Compound	Space group	System	Functional	Remark	Result
VCo2Zn	P4/mmm, #123	applied [110]–[001] shear of +3%	HSE06	-	lowest zone-center optical phonon frequency (negative if imaginary) 172.8 1/cm
TiMnCoGa	Pmmm, #47	-	r2SCAN	-	Ti 3d PDOS per atom integrated over occupied states 3.0; Ti 3d-band center vs. E_F (occupied states) -2.00 eV; Mn 3d PDOS per atom integrated over occupied states 5.8; Mn 3d-band center vs. E_F (occupied states) -2.25 eV; Co 3d PDOS per atom integrated over occupied states 7.8; Co 3d-band center vs. E_F (occupied states) -2.30 eV
cesium hexafluorobromate(V) (CsBrF6)	R-3m, #166	-	PET-MAD-S 1.6 (machine-learned potential)	-	E_form -1.6 eV/atom
Tl2CuSbS4	I-42m, #121	-	WC	-	E_form -0.1 eV/atom
Sc3HfCo4	Pmmm, #47	(011) facet, outermost layer ScCo, subsurface HfCo and, on the other side, outermost layer ScCo, subsurface ScCo and HfCo	r2SCAN	-	average surface energy 2.22 J m-2; isotropic part of the mean tensile surface stress 1.1 N/m
Pd5Pt	P-6m2, #187	-	r2SCAN	-	volume per atom 15 A^3/atom
Mg6Rh5Cu	Immm, #71	-	isotropic Eliashberg theory in r2SCAN	-	r2SCAN-based isotropic Migdal–Eliashberg critical temperature corrected for spin-orbit interaction where applicable 0.0 K
BaSrSb2As2	Pm, #6	-	MACE-MPA-0 (machine-learned potential)	-	lowest zone-center optical phonon frequency (negative if imaginary) 45.66 1/cm
C24H26Cr	P-1, #2	-	HSE06	-	theoretical direct band gap 2.07 eV
Ni3Sb	P63/mmc, #194	-	r2SCAN	-	DOS within ~0.4 eV of E_F 0.763 states/eV per atom; highest phonon frequency at q = 0 for the cell used in the calculation 260.3 1/cm
ZrCoNi2	P4/mmm, #123	-	r2SCAN	-	plasma frequency ω_p 3.62 eV; r.m.s. Fermi speed 3.32 ×10⁵ m/s; interconnect figure of merit ρλ 18.0 ×10⁻¹⁶ Ω m²; smallest intraband plasma frequency 3.49 eV; largest principal value of ω_p 3.86 eV; electrical resistivity times electron mean free path (ρ·λ) for transport along the best axis 13.2 ×10⁻¹⁶ Ω m²
Sc4PdPt5	C2/m, #12	-	r2SCAN	-	worst-axis ρ_0λ 22.0 ×10⁻¹⁶ Ω m²
InAl3AsBi3	R3m, #160	-	r2SCAN	doubtful; metallic, and in good metals electrons carry most of the heat; the lattice part leaves out scattering by electrons, so may be too high	lattice thermal conductivity at 300 K, averaged over x, y and z 4.410 W m⁻¹ K⁻¹; κ_ph(300 K) perpendicular to the c axis 5.602 W m⁻¹ K⁻¹; c-axis phonon thermal conductivity κ_ph at T = 300 K 2.028 W m⁻¹ K⁻¹; directionally averaged lattice thermal conductivity at 300 K without isotope scattering 4.411 W m⁻¹ K⁻¹
Ag2CuSiTe4	I-42m, #121	-	r2SCAN	without LO-TO splitting	highest-frequency Γ mode without LO–TO splitting 320 1/cm
Ruddlesden-Popper caesium tetrachlorocadmate	-	-	r2SCAN+rVV10	-	mean phonon frequency ⟨ω⟩ for Cs atoms 55 1/cm; mean phonon frequency ⟨ω⟩ for Cd atoms 108 1/cm; mean phonon frequency ⟨ω⟩ for Cl atoms 136 1/cm
CrPtZn2	Fm-3m, #225	-	r2SCAN + SOC	-	magnetocrystalline anisotropy constant -8.31 MJ/m³; E_MAE -2.9 meV per magnetic atom
CsTlGeOS2	C2/m, #12	-	r2SCAN+rVV10	-	electron effective mass at 3° from the a axis 0.41 m₀; electron effective mass at 3° from the normal to the ab plane 0.93 m₀; m_e* along b 2.6 m₀
Ba2SrCl6	P-62m, #189	-	PBE0-1/3+SOC	without LO-TO splitting	highest-frequency Γ mode without LO–TO splitting 226 1/cm
LaScB2O6	R-3, #148	point defect Hf_Sc, substitution level 1/4	RS-DDH	-	theoretical largest E_g near the Fermi energy 6.413 eV; theoretical E_LUMO − E_HOMO 0.865 eV; total spin moment m_s of the cell 1 μ_B; max. atomic spin moment m_s 0.521 μ_B
CuInSn	F-43m	-	r2SCAN	-	reflectivity for light of wavelength 450 nm 80 %; reflectivity for light of wavelength 550 nm 81 %; reflectivity for light of wavelength 633 nm 81 %; reflectivity for light of wavelength 650 nm 81 %
CuGeAsTe	R3m	-	r2SCAN+rVV10	-	phonon mean free path at which the normalized cumulative κ_L reaches 0.5 (BTE with r2SCAN, T = 300 K) 65.0 nm; four-phonon scattering rate of heat-carrying phonons normalized to their total rate at 300 K (Boltzmann equation, r2SCAN functional) 12.3 %
Ti3Os3SiP2	P-62m, #189	-	r2SCAN+rVV10	-	E_form -0.9 eV/atom
BaB2C2	I4/mcm	-	r2SCAN shifted to the HSE06 gap	-	refractive index at 589 nm (E ⊥ c) 1.99; n (E ∥ c, λ = 589 nm) 2.45
K4NpS5	I4/m, #87	-	r2SCAN+rVV10	-	shortest Np–S distance 2.50 Å; shortest K–S distance 3.00 Å
ScIn2Al	P4/mmm	on the lattice of YIn2Al	vdW-DF2	-	lowest zone-center optical phonon frequency (negative if imaginary) 47.39 1/cm
CaP2S4	I4/m	-	HSE06	doubtful: it includes the strain energy of another functional's geometry	E_form -0.2 eV/atom
TbNi2B2	C2/c, #15	(101) facet, outermost layer NiB, subsurface Tb	r2SCAN	-	E_surf 2.4 J m-2
WRu2Zn	Fm-3m, #225	at a pressure of 10 GPa	r2SCAN	-	lowest zone-center optical phonon frequency (negative if imaginary) 154.9 1/cm
NaBi3O4I2	Amm2	-	r2SCAN	-	conduction-band density-of-states effective mass 0.68 m₀; N_c at 300 K 1.4e+19 per cm³; CB1–CB2 separation 0.33 eV; effective mass of holes 1.1 m₀; density of states effective mass of holes 2.7 m₀; hole effective density of states (Nv) at 300 K 1.1e+20 per cm³
LaZrCo2Si2	P-3m1, #164	under biaxial strain of -3% in the (0001) plane, other dimensions fixed	SevenNet-l3i5 (machine-learned potential)	-	lowest zone-center optical phonon frequency (negative if imaginary) 94.60 1/cm
Ba4SiGeO8	Pmn21, #31	at a pressure of 16 GPa	r2SCAN	-	lowest zone-center optical phonon frequency (negative if imaginary) 71.06 1/cm
LuBi3O6	R-3	-	HSE06	-	theoretical E_gap 3.5 eV